First-principles data

1. La5Sn3Br (space group P63/mcm): r2SCAN La c-axis RMS displacement at 298 K 0.109 Å, √⟨u_⊥c²⟩ of La at 298 K 0.099 Å, Sn c-axis RMS displacement at 298 K 0.116 Å, √⟨u_⊥c²⟩ of Sn at 298 K 0.092 Å, Br c-axis RMS displacement at 298 K 0.096 Å, √⟨u_⊥c²⟩ of Br at 298 K 0.099 Å
2. CaNiPd3O8 (space group R-3m): r2SCAN+U O c-axis RMS displacement at 298 K 0.101 Å, √⟨u_⊥c²⟩ of O at 298 K 0.073 Å
3. LiIn(CN2)2 (space group Pbcn): r2SCAN Li a-axis RMS displacement at 298 K 0.156 Å, r.m.s. amplitude of vibration of lithium parallel to the b axis at 298 K 0.152 Å, Li c-axis RMS displacement at 298 K 0.173 Å, In a-axis RMS displacement at 298 K 0.076 Å, r.m.s. amplitude of vibration of indium parallel to the b axis at 298 K 0.095 Å, In c-axis RMS displacement at 298 K 0.087 Å
4. CaZn2N2 (space group P-3m1): r2SCAN Ca c-axis RMS displacement at 298 K 0.078 Å, √⟨u_⊥c²⟩ of Ca at 298 K 0.071 Å, Zn c-axis RMS displacement at 298 K 0.078 Å, √⟨u_⊥c²⟩ of Zn at 298 K 0.076 Å, N c-axis RMS displacement at 298 K 0.080 Å, √⟨u_⊥c²⟩ of N at 298 K 0.068 Å
5. Zn2SiO4 (space group Pbca): r2SCAN O a-axis RMS displacement at 298 K 0.088 Å, r.m.s. amplitude of vibration of oxygen parallel to the b axis at 298 K 0.088 Å, O c-axis RMS displacement at 298 K 0.089 Å
6. Dy2NiMnO6 double perovskite: r2SCAN+U Mn a-axis RMS displacement at 298 K 0.053 Å, r.m.s. amplitude of vibration of manganese parallel to the b axis at 298 K 0.053 Å, Mn c-axis RMS displacement at 298 K 0.053 Å, O a-axis RMS displacement at 298 K 0.072 Å, r.m.s. amplitude of vibration of oxygen parallel to the b axis at 298 K 0.071 Å, O c-axis RMS displacement at 298 K 0.073 Å
7. Sr2Pd3O8 (space group R-3m): r2SCAN Sr c-axis RMS displacement at 298 K 0.085 Å, √⟨u_⊥c²⟩ of Sr at 298 K 0.080 Å, Pd c-axis RMS displacement at 298 K 0.077 Å, √⟨u_⊥c²⟩ of Pd at 298 K 0.061 Å, O c-axis RMS displacement at 298 K 0.091 Å, √⟨u_⊥c²⟩ of O at 298 K 0.081 Å
8. Mg4Se3S (space group Pmn21): r2SCAN+rVV10 Mg a-axis RMS displacement at 298 K 0.119 Å, r.m.s. amplitude of vibration of magnesium parallel to the b axis at 298 K 0.120 Å, Mg c-axis RMS displacement at 298 K 0.127 Å, Se a-axis RMS displacement at 298 K 0.112 Å, r.m.s. amplitude of vibration of selenium parallel to the b axis at 298 K 0.113 Å, Se c-axis RMS displacement at 298 K 0.117 Å
9. BaTaF7 (space group P21/m): r2SCAN F a-axis RMS displacement at 298 K 0.142 Å, r.m.s. amplitude of vibration of fluorine parallel to the b axis at 298 K 0.152 Å, F c-axis RMS displacement at 298 K 0.147 Å
10. InMoO4 (space group P21/c): r2SCAN+U O a-axis RMS displacement at 298 K 0.080 Å, r.m.s. amplitude of vibration of oxygen parallel to the b axis at 298 K 0.077 Å, O c-axis RMS displacement at 298 K 0.081 Å
11. Y2TeSe2 (space group Immm): r2SCAN+rVV10 Y a-axis RMS displacement at 298 K 0.088 Å, r.m.s. amplitude of vibration of yttrium parallel to the b axis at 298 K 0.091 Å, Y c-axis RMS displacement at 298 K 0.107 Å, Te a-axis RMS displacement at 298 K 0.085 Å, r.m.s. amplitude of vibration of tellurium parallel to the b axis at 298 K 0.256 Å, Te c-axis RMS displacement at 298 K 0.094 Å
12. CsRbAuSb (space group P21/m): r2SCAN+rVV10 Cs a-axis RMS displacement at 298 K 0.187 Å, r.m.s. amplitude of vibration of cesium parallel to the b axis at 298 K 0.213 Å, Cs c-axis RMS displacement at 298 K 0.180 Å, Rb a-axis RMS displacement at 298 K 0.180 Å, r.m.s. amplitude of vibration of rubidium parallel to the b axis at 298 K 0.175 Å, Rb c-axis RMS displacement at 298 K 0.188 Å
13. K3NdAs2S8 (space group C2/c): r2SCAN+rVV10 As a-axis RMS displacement at 298 K 0.125 Å, r.m.s. amplitude of vibration of arsenic parallel to the b axis at 298 K 0.127 Å, As c-axis RMS displacement at 298 K 0.134 Å, S a-axis RMS displacement at 298 K 0.145 Å, r.m.s. amplitude of vibration of sulfur parallel to the b axis at 298 K 0.156 Å, S c-axis RMS displacement at 298 K 0.146 Å
14. Ag2FeSnS4 (space group I-42m): r2SCAN Ag c-axis RMS displacement at 298 K 0.147 Å, √⟨u_⊥c²⟩ of Ag at 298 K 0.191 Å, Fe c-axis RMS displacement at 298 K 0.131 Å, √⟨u_⊥c²⟩ of Fe at 298 K 0.113 Å, Sn c-axis RMS displacement at 298 K 0.114 Å, √⟨u_⊥c²⟩ of Sn at 298 K 0.109 Å
15. CrVO4-type InPO4 (space group Cmcm): r2SCAN O a-axis RMS displacement at 298 K 0.087 Å, r.m.s. amplitude of vibration of oxygen parallel to the b axis at 298 K 0.088 Å, O c-axis RMS displacement at 298 K 0.084 Å
16. K2PtBr4 (potassium tetrabromoplatinate(II)) (space group P4/mmm): r2SCAN+rVV10 K c-axis RMS displacement at 298 K 0.152 Å, √⟨u_⊥c²⟩ of K at 298 K 0.177 Å, Pt c-axis RMS displacement at 298 K 0.145 Å, √⟨u_⊥c²⟩ of Pt at 298 K 0.132 Å, Br c-axis RMS displacement at 298 K 0.182 Å, √⟨u_⊥c²⟩ of Br at 298 K 0.143 Å